| compound | space group | system | method | result |
|---|---|---|---|---|
| CaAlSiH | No. 156 | T/K = 600 | r2SCAN | frequency ω at which the normalized cumulative κL reaches 50% 104 1/cm; frequency ω at which the normalized cumulative κL reaches 90% 220 1/cm |
| YPt2GaAl | No. 119 | - | r2SCAN | unscreened intraband plasma energy 6.21 eV; minimum unscreened plasma energy over polarizations 5.18 eV; lowest volume plasmon energy Ep 14.39 eV; Q_LSP (−ε′/ε″) at 633 nm 1.2; solar absorptance of an opaque sample 31 %; visible transmittance T_vis at a film thickness of 10 nm 46 % |
| Li6ZnO4 | P42/nmc | - | r2SCAN | clamped-ion permittivity ε∞ computed with the r2SCAN functional 2.97 |
| Mg2CdSeS2 | No. 36 | mobile electrons | r²SCAN + spin-orbit coupling | S (300 K, doping 1e+18 cm⁻³) -315 μV K⁻¹; S (300 K, doping 1e+19 cm⁻³) -137 μV K⁻¹; S (300 K, doping 1e+20 cm⁻³) -37 μV K⁻¹ |
| Cs8Au5H | No. 82 | - | r2SCAN | total DOS at the Fermi energy calculated with SOC 0.92 per eV per atom |
| Sc6WO12 | No. 148 | - | r2SCAN | band-gap shift per unit pressure 2.9 meV/GPa; theoretical band-gap deformation potential dE_g/d ln V -0.53 eV; bulk modulus B 181 GPa |
| CaCoRhB2 | No. 119 | - | r2SCAN | unscreened intraband plasma energy 2.24 eV; minimum unscreened plasma energy over polarizations 1.70 eV; lowest volume plasmon energy Ep 14.54 eV; solar absorptance of an opaque sample 52 %; visible transmittance T_vis at a film thickness of 10 nm 40 %; width of the energy range where the principal components of Re ε differ in sign 0.00 eV |
| SrBe3O4 | No. 190 | T/K = 300 | r2SCAN | upper cut-off frequency enclosing 50% of the integrated spectral thermal conductivity κ(ω) for 100 nm grains 241 1/cm; upper cut-off frequency enclosing 90% of the integrated spectral thermal conductivity κ(ω) for 100 nm grains 587 1/cm |
| LaAsSe | No. 62 | - | r²SCAN+rVV10 | La-5d N(EF) per eV per La atom 0.002; La-4f N(EF) per eV per La atom 0.001; As-4s N(EF) per eV per As atom 0.001; As-4p N(EF) per eV per As atom 0.006; Se-4p N(EF) per eV per Se atom 0.003 |
| V4SnC2Sb | No. 187 | - | r2SCAN | average partial charge on vanadium by Bader partitioning 1.24 e; average partial charge on tin by Bader partitioning -0.60 e; average partial charge on carbon by Bader partitioning -1.85 e; average partial charge on antimony by Bader partitioning -0.66 e |
| Li2Cu3(SeO3)2(SeO4)2 | No. 15 | - | r2SCAN | root-mean-square displacement of lithium atoms along a at 298 K 0.129 Å; r.m.s. amplitude of vibration of lithium parallel to the b axis at 298 K 0.122 Å; √⟨u_c²⟩ of Li at 298 K 0.131 Å; root-mean-square displacement of copper atoms along a at 298 K 0.097 Å; r.m.s. amplitude of vibration of copper parallel to the b axis at 298 K 0.093 Å; √⟨u_c²⟩ of Cu at 298 K 0.124 Å |
| NpNi2Si2 | I4/mmm | - | r2SCAN | Ni–Si nearest-neighbor distance 2.30 Å; Np–Si nearest-neighbor distance 3.05 Å |